First-principles data

With PBEsol, we obtain for the Cl_S defect (site 3 of 3) in RbTlS5 in Cm (1-in-20 replacement) a substitutional energy of 0.21 eV.
Calculations on the (001) surface plane of BiMnS2Cl in Pnma (outermost layer Bi, subsurface SCl, from the bulk band edges) with HSE06 yield a surface ionisation energy of 5.25 eV.
Calculations on Sr2CoSnO6 in P4/mmm with r2SCAN+U yield a modulus of rigidity (G) of 95.2 GPa, a Young's modulus (Y) of 239 GPa, a Poisson's ratio ν of 0.25, a crystal density of 6.01 g/cc, a bulk modulus of 161 GPa and a universal elastic anisotropy index of 0.05.
With r2SCAN+rVV10, we obtain for C9H8Br2O3 in P21 an electron band mass of 3.90 m0.
Calculations on La6ScZn5 in Cmmm with r²SCAN yield a colour parameter L* of 82, a color coordinate a* of 2, a CIELAB b* of -3 and a C*_ab of 3.
With r²SCAN, we obtain for olivine Er2ZnS4 a mean LO phonon frequency ω_LO of 36 meV.
With r²SCAN, we obtain for NiInIO6 in P42nm an electron band mass of 0.32 m0.
Calculations on BaMgIn in Pnma with r²SCAN (remark: metallic, and in good metals electrons carry most of the heat) yield a bulk/shear modulus ratio of 1.98, a longitudinal elastic wave velocity (v_l) of 3.15 km/s, a v_t of 1.73 km/s, a v_m of 1.93 km/s, a θ_Debye of 178 K and a glass limit of κ_lat of 0.35 W m-1 K-1.
Calculations on Ru2WAl in Fm-3m with r²SCAN yield a colour parameter L* of 78, a color coordinate a* of -1, a CIELAB b* of -5 and a C*_ab of 6.
With r2SCAN+rVV10, we obtain for BaCl2 in P-62m a modulus of rigidity (G) of 17.3 GPa, a Young's modulus (Y) of 45.2 GPa, a Poisson's ratio ν of 0.31, a crystal density of 4.00 g/cc, a bulk modulus of 39.4 GPa and a universal elastic anisotropy index of 0.07. Experiment gives BaCl2 (Pnma) a bulk modulus of 47.2 GPa. Experiment gives BaCl2 (orthorhombic C23, Pnma) a density of 3.888 g/cm³.
Calculations on C5H5O4Cl in P-1 with r2SCAN+rVV10 yield a mean atoms-in-molecules (AIM) charge on C of 0.70 e, a mean atoms-in-molecules (AIM) charge on H of 0.33 e, a mean atoms-in-molecules (AIM) charge on O of -1.24 e and a mean atoms-in-molecules (AIM) charge on Cl of -0.20 e.
With r²SCAN, we obtain for the ZrCo2/zinc oxide (000-1) interface an interfacial energy of -2.95 J m⁻².
Calculations on the (010) surface plane of CaBiVO5 in Pbca (outermost layer Bi, subsurface O, from the bulk band edges) with r²SCAN yield a surface ionisation energy of 5.88 eV.
With r²SCAN, we obtain for Sr2CuSn3 in Fmmm a ΔH_f of -0.56 eV/atom.
With r²SCAN, we obtain for La3GaO6 in Cmc21 an upper limit of the phonon spectrum of 646 1/cm, a highest long-wavelength LO phonon frequency ω_LO of 644 1/cm, a mean phonon frequency of 289 1/cm, a Debye temperature θ_D from the average phonon frequency of 554 K, a largest phonon band gap of 48 1/cm and an E_ZPE of 53.7 meV atom⁻¹.
Calculations on MgAl2SiN4 in Pmn21 with r2SCAN+rVV10 yield a bulk modulus of 201 GPa.
Calculations on a self-trapped hole in La3SbO3 in C2/m with r²SCAN (remark: no self-trapped carrier was found) yield an energy gain of the trapped state over the delocalized state of 0.00 eV.
Calculations on monoclinic WO3 in P21/c with HSE06 yield a high-frequency relative permittivity of 4.89, a refr. index of 2.21, a birefringence Δn of 0.258, a reflectance R (hν < E_g) of 0.142 and an optical polarizability of 7.23 Å³ per formula unit. Measurements on WO3 (P21/c) find an electronic permittivity of 5 (300 K), a refractive index of 2.3 and a size of the birefringence of 0.42 (single crystal, 298 K, maximum birefringence, modified Chaulnes method).
Calculations on USbS in P4/nmm with r²SCAN yield a ΔH_f of -1.31 eV/atom.
With r²SCAN, we obtain for interstitial O in amorphous SnO2 (mean over sites, Fermi level at the valence band's top, against O2 molecules) (remark: the same calculation in HSE06 failed its lab check; a learned potential made the glass) a formation energy of the defect with charge +1 of 0.39 eV, a formation energy of the defect with charge 0 of 0.97 eV, a formation energy of the defect with charge -1 of 2.24 eV and a formation energy of the defect with charge -2 of 2.99 eV.
Calculations on C14H13N3O6 in P21 with r2SCAN+rVV10 shifted to the HSE06 gap yield a 589 nm refractive index along an indicatrix axis inclined at 28° to a of 1.60, an index of refraction for b-polarized light (589 nm) of 1.91 and a refractive index at 43° from [001] at a wavelength of 589 nm of 1.97.
With r²SCAN, we obtain for half-Heusler LiMgAs a Raman shift of the strongest line of 327 1/cm, an area percentage of the strongest Raman peak of 93, a differential Raman cross section per unit volume of the strongest line of 140 ×10⁻⁹ per cm per sr, a Raman efficiency (total) of 150 ×10⁻⁹ per cm per sr and a mean ε_∞ of 6.81.
Calculations on Fe2Co4NiPtB4 in Amm2 with AM05 yield an electronic density of states near the Fermi level (within about 0.4 eV) of 0.937 states/eV per atom, a spin polarization around the Fermi energy of -50.28 % and a largest local magnetic moment (spin contribution) of 2.160 μ_B.
Calculations on ZrVAl in Imma with r2SCAN + SOC yield a V orbital magnetic moment (spin quantization axis along b) of -0.031 μ_B and a m_L(V) with spins along the c direction of -0.032 μ_B.